Computed values

We ran DFT (r2SCAN) on the (112) surface of Y6Mg3O2N2Se6F2 [P-1] and found that its r²SCAN adsorption energy E_ads of molecularly adsorbed H2 is -0.14 eV.